Computed values

Formula & Space group & System & Functional & Result \\
\hline
CaVB2O6 & P-1 & at 300 K & r2SCAN+U & 50% quantile of the κ_L-weighted phonon frequency distribution 102 cm^-1; 90% quantile of the κ_L-weighted phonon frequency distribution 248 cm^-1 \\
U2YTl3Se6 & C2/m & - & r2SCAN+rVV10 & splitting between the top valence band and the next same-spin band 0.00 eV \\
AlAgGeO4 & I-4 & - & r2SCAN meta-GGA & K/G 2.98; longitudinal sound velocity 5.02 km/s; transverse wave speed c_T 2.42 km/s; Debye-averaged speed of sound 2.72 km/s; Debye temperature 333 K; lower limit of lattice thermal conductivity 0.93 W/(m·K) \\
Sr6GaRu2O12 & C2/m & - & r2SCAN meta-GGA & number of electrons in occupied 2p states per O atom 5.1; O 2p-band center vs. E_F (occupied states) -3.76 eV \\
AgLiKCl3 & P21/m & - & r2SCAN+rVV10 & mean Bader charge on potassium atoms 0.86 e; mean Bader charge on lithium atoms 0.90 e; mean Bader charge on silver atoms 0.56 e; mean Bader charge on chlorine atoms -0.78 e \\
Mn4NiCo3 & Im-3m & - & DFT (PBEsol) & net magnetization 2.1 μ_B/atom \\
Mn2La3Sb3O14 & R-3m & - & r2SCAN+U & convex hull distance ΔE_hull 0.0 meV per atom; density 6.29 g/cm3; formation energy per atom including spin-orbit coupling -2.591 eV atom⁻¹ \\
Ga2Au2HfLa & P-6m2 & - & SCAN+rVV10 & average volume per atom 20 Å³ per atom \\